[hybrid DFT (HSE06)] calcite-type InBO₃ [R3̄c], (101̄7) surface plane, terminated by a half layer of InO₂, with BO beneath, from the bulk band edges: surface ionization energy = 8.38 eV
[DFT (r2SCAN)] Cu2CdSiTe2S2 [C2], (100) surface: surface ionization energy = 4.89 eV
[r2SCAN+rVV10] orthorhombic Ba₂YGaTe₅ [Cmc2₁], (010) surface plane: surface ionization energy = 4.99 eV
[r2SCAN+rVV10] tetragonal Mg₄MnTe₄Se [I4̄], (210) surface plane, Mg-terminated, with Mg₂MnTe₄Se beneath, from the bulk band edges: surface ionization energy = 5.97 eV
[DFT (r2SCAN)] triclinic CuV₃O₈ [P1̄], (102̄) surface plane, O-terminated, with O beneath, from the bulk band edges: surface ionization energy = 6.82 eV
[hybrid DFT (HSE06)] rhombohedral LiBiF₆ [R3̄], (011̄2) surface plane, terminated by a half layer of F, with 2 F and LiBi beneath, from the bulk band edges: surface ionization energy = 12.32 eV
[DFT (r2SCAN)] SrCaMn2Bi2H2 [Pmma], (112) surface: surface ionization energy = 3.62 eV
[optB88-vdW] Pb4SnSeTe4 [R-3m], (11-20) surface, 9.0 Å film: surface ionization energy = 4.70 eV